Simulation summary

At the DFT (r2SCAN) level, La4ZnIn3(100) surface (#123) (2 In (out of ZnIn3) termination above 4 La and, on the other side, ZnIn (out of ZnIn3) termination above 4 La) shows an avg. surface energy γ_s of 1.07 J m-2 and an average tensile surface stress (τ_11 + τ_22)/2 of 0.5 N/m. According to DFT (PBEsol), NbRhAl2(110) surface (#123) (10.4 Å film) has a computed band gap of 0.00 eV. According to DFT (r2SCAN), Y6Mg5In (#65) has a computed band gap of 0.00 eV. According to DFT (r2SCAN), CaMg4S5 (#12) has an rms vibrational amplitude of calcium along a single axis at T = 0 K of 0.048 Å, an rms vibrational amplitude of magnesium along a single axis at T = 0 K of 0.060 Å and an rms vibrational amplitude of sulfur along a single axis at T = 0 K of 0.051 Å.